DFT results

With r2SCAN+U, we obtain for CuMn<sub>2</sub>(PO<sub>4</sub>)<sub>2</sub> in P-1, no. 2 (for T = 300 K) a frequency at 50% cumulative lattice thermal conductivity for 100 nm grains of 79 cm-1 and a frequency at 90% cumulative lattice thermal conductivity for 100 nm grains of 189 cm-1.
With r2SCAN+rVV10, we obtain for MgCd<sub>2</sub>Te<sub>3</sub> in Cc, no. 9 (for T = 300 K) a frequency at 50% cumulative lattice thermal conductivity for 100 nm grains of 28 cm-1 and a frequency at 90% cumulative lattice thermal conductivity for 100 nm grains of 78 cm-1.
Calculations on TiVO<sub>4</sub> in Pmn2<sub>1</sub>, no. 31 (for T = 300 K) with r2SCAN+U yield a frequency at 50% cumulative lattice thermal conductivity for 100 nm grains of 125 cm-1 and a frequency at 90% cumulative lattice thermal conductivity for 100 nm grains of 307 cm-1.
With r2SCAN meta-GGA, we obtain for YCuSeS in P3m1, no. 156 (for T = 300 K) a frequency at 50% cumulative lattice thermal conductivity for 100 nm grains of 47 cm-1 and a frequency at 90% cumulative lattice thermal conductivity for 100 nm grains of 148 cm-1.